Si5C3Sn2 [Cm]; r2SCAN; unit cell volume (20 atoms): 321.8 Å³
CdO [P42/mnm]; PBEsol; cell volume V (Z = 4): 134.5 Å³; volume per atom: 16.82 Å³
TaIr2 [P2/m]; MACE-MPA-0 (machine-learned potential); volume of the unit cell (6 atoms): 92.40 Å³
Co2AuCu3Sn6 [P312]; PET-OMat-S (machine-learned potential); unit cell volume (12 atoms): 230.0 Å³
TiIrRhAl [I-4m2]; r2SCAN; unit cell volume (8 atoms): 113.0 Å³
Hg2CdO2(SeO4) [P-1]; r2SCAN; unit-cell volume: 311.0 Å³; number of formula units Z: 2
CrSi2 [I4/mmm]; PET-OMat-S (machine-learned potential); unit cell volume: 71.79 Å³; number of atoms in the cell: 6
Ti3Pt3Ge2C [I-4m2]; r2SCAN+rVV10; unit cell volume: 294.9 Å³; number of atoms in the cell: 18
MgNi2Cl6 [C2/m]; r2SCAN+rVV10; unit cell volume: 368.4 Å³; number of atoms in the cell: 18
MoSi2-type AlAu2 [I4/mmm]; PBEsol; conventional cell volume (Z = 2): 96.67 Å³; volume per atom: 16.11 Å³
Ga2Al2P3Sb [Cm]; PBEsol; volume of the conventional unit cell (16 atoms): 355.2 Å³; volume per atom: 22.20 Å³
PtAgCuAl5 [P3m1]; r2SCAN; unit cell volume (Z = 1): 125.6 Å³
Ag5ScF8 [C2]; r2SCAN; unit cell volume (Z = 2): 409.1 Å³
MgPd4Zn8 [I4/mmm]; r2SCAN; unit cell volume (Z = 2): 401.7 Å³
Co2WSi3 [P-4m2]; PET-OMat-S (machine-learned potential); cell volume: 82.01 Å³; number of formula units Z: 1
wurtzite GaAs [P63mc]; MACE-MPA-0 (machine-learned potential); cell volume V (Z = 2): 94.81 Å³